Simulation summary

Calculations on MgCu2-type TmPt2 with r²SCAN yield an unscreened Drude plasma energy of 3.97 eV, a lowest plasmon energy of 12.35 eV, a percentage of solar radiation absorbed by an opaque slab of 42 %, a luminous transmittance of a 10 nm thick film of 12 % and an interband ε_2 averaged over 800–2500 nm of 36.
Calculations on tetragonal Ba2PdAu4Ge3 (P-4m2) with r²SCAN yield an unscreened Drude plasma energy of 3.94 eV, a minimum unscreened plasma energy over polarizations of 2.34 eV, a lowest plasmon energy of 11.58 eV, a percentage of solar radiation absorbed by an opaque slab of 43 %, a luminous transmittance of a 10 nm thick film of 24 % and a hyperbolic spectral bandwidth Δ(ħω) of 0.00 eV.